DFT results

compound & space group & theory & result \\
\hline
Ba2 Bi3 & Immm, orthorhombic & r2SCAN+rVV10 & convex hull distance ΔE$_{hull}$ 0.0 meV/atom; cohesive energy E$_{c}$ 3.37 eV atom⁻¹; density of states at the Fermi level 0.45 per eV per atom; γ$_{band}$ 5.25 mJ/(mol K²); density 7.78 g/cm³; energy of formation including the spin-orbit interaction -0.950 eV atom⁻¹ \\
VSCl & C2/m & PBEsol+DMFT & coefficient of the T-linear term in the electronic heat capacity 12.663 mJ/(mol K²) \\